Simulation summary

- Pt<sub>3</sub>Ga [P4/mbm]: DFT (r2SCAN) unscreened plasma frequency 3.58 eV, RMS Fermi velocity 3.69 ×10⁵ m/s, product of resistivity and mean free path 15.3 ×10⁻¹⁶ Ω m², minimum plasma frequency 3.20 eV, ħω_p (max) 3.76 eV, ρλ product along the best axis 14.0 ×10⁻¹⁶ Ω m²
- Ca<sub>2</sub>HfS<sub>4</sub> [Pbam], in the Sr<sub>2</sub>HfS<sub>4</sub> lattice: DD-RSH-CAM calculated minimum direct band gap 2.985 eV
- FeSnF4 [P-1], (100) surface, ending in SnF over F, from the bulk band edges: hybrid DFT (HSE06) VBM depth below vacuum 5.10 eV
- Hf<sub>3</sub>PN<sub>6</sub> [Cmc2<sub>1</sub>], p-type carriers: HSE06+SOC thermopower at 900 K for a doping level of 1e+18 cm⁻³ 10 uV/K, thermopower at 900 K for a doping level of 1e+19 cm⁻³ 10 uV/K, thermopower at 900 K for a doping level of 1e+20 cm⁻³ 9 uV/K, thermopower at 900 K for a doping level of 1e+21 cm⁻³ -1 uV/K